Computed values

| Compound | Symmetry | Functional | Result |
|---|---|---|---|
| BaNi5Sb2 | Immm | r²SCAN | ρ × λ (worst axis) 26.3 ×10⁻¹⁶ Ω m² |
| tetragonal La2NiZn3Ge4 | P-4m2 | r²SCAN | bare conduction-electron plasma energy Ep 4.33 eV; lowest bare plasma energy over all polarisations 2.38 eV; lowest volume plasmon energy Ep 14.46 eV; localised surface plasmon Q factor (−ε1/ε2) for 633 nm light 0.20; solar-weighted absorptance of an optically thick sample 40 %; VLT (10 nm film) 23 % |
| monoclinic Sr2UZrO6 | P21/c | r2SCAN+U shifted to the HSE06 gap | refractive index at 589 nm at 14° to the c axis 2.04; real part of the refractive index for E ∥ b at 589 nm 2.05; index of refraction at 49° to the a-axis for a wavelength of 589 nm 2.06 |
| orthorhombic Hf4Zn3Al | Pmm2 | r²SCAN | ε1 at 633 nm 0.00; absorptive part ε2 of the complex permittivity for 633 nm light 12 |